First-principles data

| Formula | Space group | Method | Result |
|---|---|---|---|
| VCo₈ | I4/mmm, No. 139 | MACE-MPA-0 (machine-learned potential) | unit cell volume 197.6 Å³; number of formula units Z 2 |
| Cu₃TaSe₂Te₂ | Cmm2, No. 35 | PBEsol | unit cell volume (Z = 2) 377.9 Å³ |
| WO2ClF | Cc | r²SCAN+D4 | unit cell volume (Z = 4) 350.6 Å³ |
| V₇Tc₇Ni₃Al₄B₁₄ | Amm2, No. 38 | r2SCAN | unit cell volume (Z = 2) 693.7 Å³ |
| K2BeCl4 | Fd-3m | r²SCAN+rVV10 | unit cell volume (56 atoms) 1453 Å³; volume per atom 25.95 Å³ |
| NbMo₂Al₉ | Fmmm, No. 69 | HSE06 | unit cell volume (Z = 4) 726.1 Å³ |
| Ag₂Ni₃Sn₂ | C2/m, No. 12 | PET-OMat-S (machine-learned potential) | unit cell volume (Z = 2) 245.1 Å³ |
| GaSi₂C₄P | I-42m, No. 121 | r2SCAN | unit cell volume (16 atoms) 167.5 Å³ |